{"compound": "CaRh2Sn", "space_group": "Fm-3m, cubic", "method": "DFT (r2SCAN)", "average partial charge on calcium by Bader partitioning [e]": 1.26, "average partial charge on rhodium by Bader partitioning [e]": -0.80, "average partial charge on tin by Bader partitioning [e]": 0.34}
{"compound": "Cs6Au3H2Br", "space_group": "C2/m, monoclinic", "method": "r2SCAN+rVV10", "average partial charge on cesium by Bader partitioning [e]": 0.78, "average partial charge on gold by Bader partitioning [e]": -0.78, "average partial charge on hydrogen by Bader partitioning [e]": -0.76, "average partial charge on bromine by Bader partitioning [e]": -0.82}
{"compound": "FeRuRh3", "space_group": "P21/m", "method": "DFT (r2SCAN)", "average partial charge on iron by Bader partitioning [e]": 0.68, "average partial charge on ruthenium by Bader partitioning [e]": 0.01, "average partial charge on rhodium by Bader partitioning [e]": -0.23}
{"compound": "CaCoP2O7", "space_group": "P21/c, monoclinic", "method": "r2SCAN+U", "average partial charge on calcium by Bader partitioning [e]": 1.70, "average partial charge on cobalt by Bader partitioning [e]": 1.46, "average partial charge on phosphorus by Bader partitioning [e]": 3.88, "average partial charge on oxygen by Bader partitioning [e]": -1.56}
{"compound": "MgRhIrGe", "space_group": "F-43m, cubic", "method": "DFT (r2SCAN)", "average partial charge on magnesium by Bader partitioning [e]": 1.63, "average partial charge on rhodium by Bader partitioning [e]": -0.74, "average partial charge on iridium by Bader partitioning [e]": -1.32, "average partial charge on germanium by Bader partitioning [e]": 0.43}
{"compound": "CaZnIn3", "space_group": "I4mm", "method": "DFT (r2SCAN)", "average partial charge on calcium by Bader partitioning [e]": 1.41, "average partial charge on zinc by Bader partitioning [e]": -0.43, "average partial charge on indium by Bader partitioning [e]": -0.33}
{"compound": "Re3P4", "space_group": "C2/m, monoclinic", "method": "DFT (r2SCAN)", "average partial charge on rhenium by Bader partitioning [e]": 0.50, "average partial charge on phosphorus by Bader partitioning [e]": -0.38}
{"compound": "Pt4Ag2Au5", "space_group": "P-1, triclinic", "method": "DFT (r2SCAN)", "average partial charge on platinum by Bader partitioning [e]": -0.13, "average partial charge on silver by Bader partitioning [e]": 0.31, "average partial charge on gold by Bader partitioning [e]": -0.02}
{"compound": "Mg3RhAu", "space_group": "Cmcm, orthorhombic", "method": "DFT (r2SCAN)", "average partial charge on magnesium by Bader partitioning [e]": 1.53, "average partial charge on rhodium by Bader partitioning [e]": -2.29, "average partial charge on gold by Bader partitioning [e]": -2.29}
{"compound": "K2SrOsO5", "space_group": "Immm, orthorhombic", "method": "DFT (r2SCAN)", "average partial charge on potassium by Bader partitioning [e]": 0.83, "average partial charge on strontium by Bader partitioning [e]": 1.65, "average partial charge on osmium by Bader partitioning [e]": 2.55, "average partial charge on oxygen by Bader partitioning [e]": -1.17}
{"compound": "C16H12Cl2CoN8", "space_group": "P-1, triclinic", "method": "r2SCAN+rVV10", "average partial charge on cobalt by Bader partitioning [e]": 1.44, "average partial charge on carbon by Bader partitioning [e]": 0.59, "average partial charge on nitrogen by Bader partitioning [e]": -1.42, "average partial charge on hydrogen by Bader partitioning [e]": 0.09, "average partial charge on chlorine by Bader partitioning [e]": -0.29}
{"compound": "V12CuGe3", "space_group": "Pmmm, orthorhombic", "method": "DFT (r2SCAN)", "average partial charge on vanadium by Bader partitioning [e]": 0.46, "average partial charge on copper by Bader partitioning [e]": -1.28, "average partial charge on germanium by Bader partitioning [e]": -1.41}
{"compound": "tetragonal SrNbO3", "method": "DFT (r2SCAN)", "average partial charge on strontium by Bader partitioning [e]": 1.63, "average partial charge on niobium by Bader partitioning [e]": 2.48, "average partial charge on oxygen by Bader partitioning [e]": -1.37}
{"compound": "Ca2IrPtN", "space_group": "P4/mmm, tetragonal", "method": "DFT (r2SCAN)", "average partial charge on calcium by Bader partitioning [e]": 1.43, "average partial charge on iridium by Bader partitioning [e]": -0.13, "average partial charge on platinum by Bader partitioning [e]": -1.39, "average partial charge on nitrogen by Bader partitioning [e]": -1.35}
{"compound": "Co2IrAl4", "space_group": "R-3m, rhombohedral", "method": "DFT (r2SCAN)", "average partial charge on cobalt by Bader partitioning [e]": -2.17, "average partial charge on iridium by Bader partitioning [e]": -3.35, "average partial charge on aluminum by Bader partitioning [e]": 1.92}
{"compound": "Fr5AgO2Te", "space_group": "P4/mmm, tetragonal", "method": "r2SCAN+rVV10", "average partial charge on francium by Bader partitioning [e]": 0.76, "average partial charge on silver by Bader partitioning [e]": 0.20, "average partial charge on oxygen by Bader partitioning [e]": -1.29, "average partial charge on tellurium by Bader partitioning [e]": -1.41}
{"compound": "Ba3CrS5", "space_group": "P63/mcm", "method": "DFT (r2SCAN)", "average partial charge on barium by Bader partitioning [e]": 1.46, "average partial charge on chromium by Bader partitioning [e]": 1.40, "average partial charge on sulfur by Bader partitioning [e]": -1.16}
{"compound": "PbYbF6", "space_group": "C2/m, monoclinic", "method": "DFT (r2SCAN)", "average partial charge on lead by Bader partitioning [e]": 2.11, "average partial charge on ytterbium by Bader partitioning [e]": 2.34, "average partial charge on fluorine by Bader partitioning [e]": -0.74}
{"compound": "Ni2Cu6Au", "space_group": "R-3m, rhombohedral", "method": "DFT (r2SCAN)", "average partial charge on nickel by Bader partitioning [e]": 0.00, "average partial charge on copper by Bader partitioning [e]": 0.10, "average partial charge on gold by Bader partitioning [e]": -0.57}
{"compound": "Cu2ZrSe2S", "space_group": "C2/m", "method": "DFT (r2SCAN)", "average partial charge on copper by Bader partitioning [e]": 0.37, "average partial charge on zirconium by Bader partitioning [e]": 1.99, "average partial charge on selenium by Bader partitioning [e]": -0.80, "average partial charge on sulfur by Bader partitioning [e]": -1.12}
{"compound": "TaNb4Al", "space_group": "C2/m", "method": "DFT (r2SCAN)", "average partial charge on tantalum by Bader partitioning [e]": -0.10, "average partial charge on niobium by Bader partitioning [e]": 0.08, "average partial charge on aluminum by Bader partitioning [e]": -0.23}
{"compound": "Na2AcPuSe4", "space_group": "P2/m", "method": "r2SCAN+rVV10", "average partial charge on sodium by Bader partitioning [e]": 0.86, "average partial charge on actinium by Bader partitioning [e]": 1.97, "average partial charge on plutonium by Bader partitioning [e]": 1.75, "average partial charge on selenium by Bader partitioning [e]": -1.36}
{"compound": "TiCu2Au3", "space_group": "P4/mmm, tetragonal", "method": "DFT (r2SCAN)", "average partial charge on titanium by Bader partitioning [e]": 1.47, "average partial charge on copper by Bader partitioning [e]": 0.34, "average partial charge on gold by Bader partitioning [e]": -0.72}
{"compound": "CaIn2F8", "space_group": "C2/m", "method": "DFT (r2SCAN)", "average partial charge on calcium by Bader partitioning [e]": 1.75, "average partial charge on indium by Bader partitioning [e]": 2.23, "average partial charge on fluorine by Bader partitioning [e]": -0.78}